Computed values

* intermetallic Mg3Pt2Au (space group P4/mmm, #123): PBEsol cell volume V (6 atoms) 95.76 Å³, volume per atom 15.96 Å³
* magnesium pyroarsenate (space group P-3, #147): r2SCAN cell volume V (Z = 2) 231.0 Å³
* intermetallic PtAu2Zn (space group P4/mmm, #123): HSE06 cell volume V (Z = 1) 63.83 Å³
* AlCuSiTe4 (space group I-4, #82): r²SCAN+rVV10 cell volume V 398.9 Å³, number of atoms in the cell 14, volume per atom 28.49 Å³
* Sn3Ge (tin germanide) (space group I-42d, #122): PBEsol cell volume V 396.7 Å³, number of formula units Z 4
* Br2ClCuNa2 (space group P3m1, #156): PBE cell volume V (Z = 1) 140.5 Å³
* monoclinic double perovskite strontium yttrium niobate: HSE06+D3 cell volume V (Z = 2) 272.6 Å³
* NaCaCrF6 (sodium calcium chromium fluoride) (space group P-31c, #163): PBEsol cell volume V 239.2 Å³, number of atoms in the cell 18